Sr₄Te₃ (space group Pm-3m) | rev-vdW-DF2 | computed bandgap energy 0.0 eV
Ni(BF₄)F (space group C2/c) | DFT (r2SCAN) | computed bandgap energy 2.9 eV
PtAu2F6 (space group P21/c) | hybrid DFT (HSE06) | computed bandgap energy 1.6 eV
Pd₂AuIn (space group Pmma) | hybrid DFT (HSE06) | computed bandgap energy 0.0 eV